Simulation summary

HSE06 run on U2LiNa3S6 (space group C2/m) finished: theoretical VBM–CBM gap = 2.4 eV
MN15 run on PtSnTi2S8 (space group P3m1), under biaxial strain of -2.4% in the (0001) plane, other dimensions fixed finished: theoretical VBM–CBM gap = 2.4 eV
HSE06 run on C4H4N8 (space group P21/c) finished: theoretical VBM–CBM gap = 3.3 eV
HSE06 run on KAuI2 (space group R-3m) finished: theoretical VBM–CBM gap = 4.1 eV
HSE06 run on Al2Cu4NiTi (space group Pmmm) finished: theoretical VBM–CBM gap = 0.0 eV
HSE06 run on KSrAg2Te4 (space group I4mm) finished: theoretical VBM–CBM gap = 0.0 eV
HSE06 run on RaSbO2At (space group Cmcm) finished: theoretical VBM–CBM gap = 3.3 eV
HSE06 run on Cm2MoN4 (space group Fddd) finished: theoretical VBM–CBM gap = 1.8 eV
r2SCAN run on Pd3IrCa2Si4 (space group P-4m2) finished: theoretical VBM–CBM gap = 0.0 eV
LDA run on TaMoCN (space group P-3m1) finished: theoretical VBM–CBM gap = 0.0 eV
HSE06 run on Sr4SnTe5 (space group I4/mmm) finished: theoretical VBM–CBM gap = 1.2 eV
RS-DDH run on AgYF4 (space group P4/mmm) finished: theoretical VBM–CBM gap = 6.6 eV
HSE06 run on PtSrH4 (space group Immm), (001) slab, d_slab = 14.0 Å finished: theoretical VBM–CBM gap = 2.8 eV
HSE06 run on Re2TlCsO8 (space group P-3m1) finished: theoretical VBM–CBM gap = 4.8 eV
r²SCANh run on MnScCr2Te6 (space group P-31m) finished: theoretical VBM–CBM gap = 0.0 eV
HISS run on Al4Ga3ZnSr2 (space group P-4m2), constrained to the La2ZnGa3Al4 lattice finished: theoretical VBM–CBM gap = 0.0 eV
HSE06 run on GeSiAsP (space group P3m1) finished: theoretical VBM–CBM gap = 0.7 eV
BEEF-vdW run on Mo4W3 (space group Fmm2) finished: theoretical VBM–CBM gap = 0.0 eV
HSE06 run on TaCs2SBr5 (space group I4mm) finished: theoretical VBM–CBM gap = 2.8 eV
r2SCAN run on BiNi2Te (space group Pbcm) finished: theoretical VBM–CBM gap = 0.0 eV
B3LYP run on chalcopyrite GaCuS2 finished: theoretical VBM–CBM gap = 2.4 eV [experiment: band gap 2.54 eV (chalcopyrite, single crystal, 10 K, A-exciton series limit, E parallel c, exciton reflectivity spectra)]
HSE06 run on BaPbI (space group R-3m) finished: theoretical VBM–CBM gap = 0.0 eV
HSE06 run on P8O17 (space group P2_1/m) finished: theoretical VBM–CBM gap = 6.0 eV
r²SCAN+rVV10 run on Ga2Ba2GeP2N8 (space group Pmn2_1) finished: theoretical VBM–CBM gap = 2.9 eV